Formula; Symmetry; Functional; Result
zeta′-SnAu5; -; MACE-MPA-0 (machine-learned potential); "cell volume (hexagonal axes) 342.2 Å³; number of formula units Z 3"
InK3I4; I4/mmm; SevenNet-0 (machine-learned potential); "unit-cell volume (Z = 2) 746.0 Å³; volume per atom 46.62 Å³"
NaGd2IrS2; P-3m1; r2SCAN; unit cell volume (Z = 1) 138.8 Å³
Sr8HfTi7O24; I4mm; r2SCAN; "unit cell volume 977.6 Å³; number of formula units Z 2"